Simulation summary

The (100) facet of monoclinic K₅Bi₂Sb₂ (C2/m) was studied in r²SCAN, where its surface energy equals 0.2 J/m2. η-W₄Co₂C was studied in r²SCAN, where its states at the Fermi level per eV per atom of its element (W 5d) equals 0.44, its states at the Fermi level per eV per atom of its element (Co 3d) equals 0.45 and its states at the Fermi level per eV per atom of its element (C 2p) equals 0.082.